| Crystal | Symmetry | Theory | Result |
|---|---|---|---|
| trigonal Ba1 Mg1 P2 Zn1 | #164 | DFT (r2SCAN) | volume of the conventional unit cell 235.8 Å³; number of formula units Z 2 |
| orthorhombic Ag1 Al5 | #47 | WC | volume of the conventional unit cell 98.08 Å³; number of formula units Z 1; volume per atom 16.35 Å³ |
| rhombohedral Mo2 N4 Ni3 | #166 | DFT (r2SCAN) | volume of the conventional unit cell (hexagonal axes, 27 atoms) 335.1 Å³ |
| triclinic Ba7 Li2 O40 P12 Pb2 | #2 | DFT-PBEsol | volume of the conventional unit cell (Z = 1) 901.8 Å³; volume per atom 14.31 Å³ |
| CsCl-type TlBr | Pm-3m | DFT (LDA) | volume of the conventional unit cell (2 atoms) 56.42 Å³; volume per atom 28.21 Å³ |
| monoclinic Cl4 H2 Si2 | #14 | rVV10 | volume of the conventional unit cell (16 atoms) 356.8 Å³ |
| cubic aluminum monotelluride | #225 | PET-OMAD-S (machine-learned potential) | volume of the conventional unit cell 193.0 Å³; number of atoms in the cell 8; volume per atom 24.13 Å³ |
| tetragonal O2 Sc2 Sn1 | #139 | DFT-PBEsol | volume of the conventional unit cell 166.3 Å³; number of formula units Z 2 |
| HgTe | F-43m | DFT-PBEsol | volume of the conventional unit cell (Z = 4) 278.2 Å³ |
| Sc2CuSe | Cmcm | PET-OMAD-S (machine-learned potential) | volume of the conventional unit cell (16 atoms) 296.0 Å³ |
| hexagonal Sb1 W1 | #194 | DFT-PBE | volume of the conventional unit cell 87.35 Å³; number of atoms in the cell 4 |
| Zn2TeSe | P3m1 | DFT-PBE | volume of the conventional unit cell 212.6 Å³; number of formula units Z 2 |
| tetragonal cesium neptunate | #139 | DFT (r2SCAN) | volume of the conventional unit cell (14 atoms) 286.2 Å³ |
| tetragonal Ba1 La1 Mg2 | #123 | DFT-PBEsol | volume of the conventional unit cell 135.0 Å³; number of formula units Z 1 |
| monoclinic C3 Ho2 Mo2 | #12 | DFT (r2SCAN) | volume of the conventional unit cell (Z = 2) 205.1 Å³ |
| half-Heusler ZrPdPb | F-43m | DFT-PBE | volume of the conventional unit cell 272.3 Å³; number of atoms in the cell 12; volume per atom 22.69 Å³ |